DFT results

With PBEsol, harmonic, we obtain for Ba2MgS2F2 in I-4m2 an ω_upper/ω_lower for the first phonon band gap (PBEsol, 1 if none) of 1, a zero-point vibrational energy calculated with PBEsol of 33.2 meV atom⁻¹, a vibrational contribution to the entropy at T = 298 K from DFT-PBEsol of 229.6 J/(mol K) and a harmonic Cv(298 K) from PBEsol of 162.4 J/(mol K).
Calculations on Li2Ni2CoO5 in C2/m with PBEsol, harmonic yield an ω_upper/ω_lower for the first phonon band gap (PBEsol, 1 if none) of 1, a zero-point vibrational energy calculated with PBEsol of 64.4 meV atom⁻¹ and a vibrational contribution to the entropy at T = 298 K from DFT-PBEsol of 171 J/(mol K).